compound & space group & method & result \\
\hline
TiPt12Zn3 & P4/mmm & r2SCAN meta-GGA & plasma frequency 4.46 eV; rms Fermi velocity 3.84 ×10⁵ m/s; resistivity times mean free path 10.4 ×10⁻¹⁶ Ω m²; lowest plasma frequency 3.46 eV; highest plasma frequency 4.88 eV; resistivity times mean free path along best axis 8.82 ×10⁻¹⁶ Ω m² \\
FeIr2Cu & C2/m & r2SCAN meta-GGA & plasma frequency 4.87 eV; rms Fermi velocity 4.25 ×10⁵ m/s; resistivity times mean free path 9.93 ×10⁻¹⁶ Ω m²; lowest plasma frequency 4.17 eV; highest plasma frequency 5.99 eV; resistivity times mean free path along best axis 7.11 ×10⁻¹⁶ Ω m² \\
Pd3Au2In4 & C2/m & r2SCAN meta-GGA & plasma frequency 5.77 eV; rms Fermi velocity 9.16 ×10⁵ m/s; resistivity times mean free path 14.4 ×10⁻¹⁶ Ω m²; lowest plasma frequency 4.85 eV; highest plasma frequency 6.59 eV; resistivity times mean free path along best axis 12.4 ×10⁻¹⁶ Ω m² \\
Cu4Se3Br & Pmn21 & r2SCAN meta-GGA & plasma frequency 2.63 eV; rms Fermi velocity 2.87 ×10⁵ m/s; resistivity times mean free path 23.0 ×10⁻¹⁶ Ω m²; lowest plasma frequency 2.27 eV; highest plasma frequency 3.20 eV; resistivity times mean free path along best axis 15.8 ×10⁻¹⁶ Ω m² \\
Ir5Ni & Pmmn, No. 59 & r2SCAN meta-GGA & plasma frequency 4.28 eV; rms Fermi velocity 2.88 ×10⁵ m/s; resistivity times mean free path 8.61 ×10⁻¹⁶ Ω m²; lowest plasma frequency 4.06 eV; highest plasma frequency 4.43 eV; resistivity times mean free path along best axis 7.76 ×10⁻¹⁶ Ω m² \\
ScPtZn11 & C2/m & r2SCAN meta-GGA & plasma frequency 5.15 eV; rms Fermi velocity 6.70 ×10⁵ m/s; resistivity times mean free path 13.3 ×10⁻¹⁶ Ω m²; lowest plasma frequency 4.82 eV; highest plasma frequency 5.55 eV; resistivity times mean free path along best axis 11.8 ×10⁻¹⁶ Ω m² \\
AuAgPtY & F-43m, No. 216 & r2SCAN meta-GGA & plasma frequency 5.90 eV; rms Fermi velocity 8.86 ×10⁵ m/s; resistivity times mean free path 12.7 ×10⁻¹⁶ Ω m² \\
SnIn2BiTe4 & P2/m, No. 10 & r2SCAN+rVV10 & plasma frequency 3.76 eV; rms Fermi velocity 6.78 ×10⁵ m/s; resistivity times mean free path 24.8 ×10⁻¹⁶ Ω m²; lowest plasma frequency 3.70 eV; highest plasma frequency 3.84 eV; resistivity times mean free path along best axis 24.2 ×10⁻¹⁶ Ω m² \\
Nb2Ru4Zn3 & P-3m1 & r2SCAN meta-GGA & plasma frequency 2.63 eV; rms Fermi velocity 3.34 ×10⁵ m/s; resistivity times mean free path 25.9 ×10⁻¹⁶ Ω m²; lowest plasma frequency 2.09 eV; highest plasma frequency 3.47 eV; resistivity times mean free path along best axis 15.7 ×10⁻¹⁶ Ω m² \\
AgNi2S4 & Fd-3m & r2SCAN meta-GGA & plasma frequency 2.27 eV; rms Fermi velocity 3.06 ×10⁵ m/s; resistivity times mean free path 31.9 ×10⁻¹⁶ Ω m²; spin polarisation of current 100 % \\
Ni4Y3Ge4 & Immm, No. 71 & r2SCAN meta-GGA & plasma frequency 2.61 eV; rms Fermi velocity 2.93 ×10⁵ m/s; resistivity times mean free path 23.1 ×10⁻¹⁶ Ω m²; lowest plasma frequency 2.31 eV; highest plasma frequency 3.02 eV; resistivity times mean free path along best axis 18.2 ×10⁻¹⁶ Ω m² \\
Pt2Pd2Mg3 & C2/m, No. 12 & r2SCAN meta-GGA & plasma frequency 5.55 eV; rms Fermi velocity 7.11 ×10⁵ m/s; resistivity times mean free path 12.0 ×10⁻¹⁶ Ω m²; lowest plasma frequency 5.47 eV; highest plasma frequency 5.66 eV; resistivity times mean free path along best axis 11.3 ×10⁻¹⁶ Ω m² \\